Within HSEsol, CdGaF5 [C2/c] is found to have a unit cell volume (28 atoms) of 376.3 Å³ and a volume per atom of 13.44 Å³.
Al2Sn(BO3)2F2 [I41/amd] was studied in HSE, where its unit cell volume equals 1450 Å³ and its number of atoms in the cell equals 104.
Within r2SCAN+U, ZnCo4SiO8 [#44] is found to have a unit cell volume (28 atoms) of 270.5 Å³.
Ti3WSb2O12 [#167] was studied in HSE, where its unit cell volume (hexagonal axes, Z = 6) equals 1595 Å³.
scheelite-type GdAsO4 was studied in r²SCAN, where its unit cell volume (Z = 4) equals 289.5 Å³.
Sr2NbPbO6 [P4/mmm] was studied in r²SCAN, where its unit cell volume equals 147.4 Å³ and its number of atoms in the cell equals 10.
Within GGA-PBEsol, RuCu5Al4 [#156] is found to have a unit cell volume (Z = 1) of 132.4 Å³.
Within r²SCAN, SiO2 [#14] is found to have a unit cell volume (12 atoms) of 139.5 Å³ and a volume per atom of 11.62 Å³.
Within rev-vdW-DF2, InAl4P5 [R3m] is found to have a unit cell volume (hexagonal axes) of 654.5 Å³ and a number of atoms in the cell of 30.
CaVO3 [#63] was studied in DFT-LDA, where its unit cell volume (20 atoms) equals 321.1 Å³ and its volume per atom equals 16.05 Å³.
Ba2SrMgO [#123] was studied in HSE, where its unit cell volume equals 167.9 Å³ and its number of formula units Z equals 1.
body-centered cubic Rb was studied in r2SCAN+rVV10, where its unit cell volume (2 atoms) equals 183.1 Å³.
Within r²SCAN, LaReN2 [P4/mmm] is found to have a unit cell volume of 56.84 Å³ and a number of atoms in the cell of 4.
Pt2CuAl2 [#156] was studied in EAM (force field), where its unit cell volume equals 77.43 Å³ and its number of atoms in the cell equals 5.
Within GGA-PBE, TiNbRu4Al2 [#166] is found to have a unit cell volume (hexagonal axes) of 346.9 Å³ and a number of atoms in the cell of 24.
Within r²SCAN, CdBiSbTe [#160] is found to have a unit cell volume (hexagonal axes) of 475.2 Å³, a number of atoms in the cell of 12 and a volume per atom of 39.60 Å³.